| Crystal | Symmetry | Theory | Result |
|---|---|---|---|
| GeOF2 | C2/m, monoclinic | r²SCAN+rVV10 | average volume per atom 12.9 Å³/atom |
| Li2H6PtO6 | P-3, trigonal | rVV10 | formation energy -1.25 eV per atom |
| KCrS2 | R-3m | r2SCAN meta-GGA | C11 125 GPa; C12 31.3 GPa; C13 33.0 GPa; C33 108 GPa; C44 37.6 GPa; C14 15.3 GPa |
| Ta3N5 | Cmcm | r2SCAN meta-GGA | C44 125 GPa; C55 133 GPa; C66 63.5 GPa |